Within DFT (r2SCAN), Ga as a dilute alloying solute in Zr5SiSb3 (P63/mcm) (remark: it replaces Si; with a chemical potential of -1.56 eV for the replaced atom) is found to have a solution energy relative to the elemental solute of -1.37 eV.

A dilute Y solute in W (Pm-3n) was studied in DFT (r2SCAN) (remark: it replaces W), where its solution energy relative to the elemental solute equals 2.75 eV and its ΔV equals 7.1 Å³ per solute atom.

Within DFT (r2SCAN), V as a dilute alloying solute in hexagonal close-packed titanium (remark: it replaces Ti) is found to have a solution energy relative to the elemental solute of 0.44 eV, a solution energy at the solubility limit of 0.44 eV, a ΔV of -2.2 Å³ per solute atom and an impurity magnetic moment of 1.8 Bohr magnetons.

A dilute P solute in Co2FeSi (Fm-3m) was studied in DFT (r2SCAN) (remark: it replaces Si; with a chemical potential of -1.23 eV for the replaced atom), where its solution energy relative to the elemental solute equals -0.36 eV.

Within DFT (r2SCAN), Mn as a dilute alloying solute in vanadium digermanide (P6222) (remark: it replaces Ge; with a chemical potential of 0.0 eV for the replaced atom) is found to have a solution energy relative to the elemental solute of 0.10 eV.

The dilute point defect B_Si in Ti5Si (R32) was studied in DFT (r2SCAN) (remark: with a chemical potential of -2.14 eV for the replaced atom), where its solution energy relative to the elemental solute equals 0.00 eV.